MoNi4Pt4 (space group I4/mmm)
functional: r2SCAN meta-GGA
net magnetic moment: 0.3 μB/atom

amorphous Ge8As7Se78S7
functional: r²SCAN with HSE06's shift
remark: a learned potential made the glass
refractive index at 1550 nm: 2.607

Au8In2Ga (space group Immm)
functional: r2SCAN meta-GGA
unscreened plasma energy of free electrons: 6.79 eV
least unscreened plasma energy over polarisations: 5.65 eV
plasmonic quality −ε1/ε2 at 633 nm: 0.77
sunlight absorbed by an opaque piece: 25 %
daylight through a 10 nm film: 25 %
width of hyperbolic range: 0.00 eV

rubidium beryllium phosphate (RbBePO₄) (space group Pna2₁, No. 33)
functional: r2SCAN meta-GGA
largest coupling of a longitudinal thickness vibration: 0.8 %
largest longitudinal piezoelectric strain coefficient: 3.6 pC/N
largest longitudinal piezoelectric stress coefficient: 0.22 C/m²
largest transverse coefficient e31,f of a clamped film: 0.33 C/m²
largest longitudinal piezoelectric voltage coefficient: 64.4 mV m/N
largest harvesting figure e31,f²/ε: 2.0 GPa

BaRhAl₄Si₂ (space group P4/mmm, No. 123)
functional: r2SCAN meta-GGA
elastic constant (C11): 163 GPa
elastic constant (C12): 55.8 GPa
elastic constant (C13): 57.6 GPa
elastic constant (C33): 153 GPa
elastic constant (C44): 59.4 GPa
elastic constant (C66): 59.9 GPa

Ba2Sr3Si7 (space group P-62m)
functional: r2SCAN meta-GGA
states at the Fermi level per eV per atom of its element (Ba 5d): 0.26
states at the Fermi level per eV per atom of its element (Sr 4d): 0.25
states at the Fermi level per eV per atom of its element (Si 3p): 0.14

Pd₅PtCu₆ (space group Cmmm, No. 65)
functional: r2SCAN meta-GGA
elastic constant (C11): 286 GPa
elastic constant (C12): 84.5 GPa
elastic constant (C13): 168 GPa
elastic constant (C22): 286 GPa
elastic constant (C23): 168 GPa
elastic constant (C33): 204 GPa

Na₄CdGe₂Se₆ (space group C2, No. 5)
functional: r2SCAN meta-GGA
mean Bader charge (Na): 0.86 e
mean Bader charge (Cd): 0.92 e
mean Bader charge (Ge): 0.81 e
mean Bader charge (Se): -1.00 e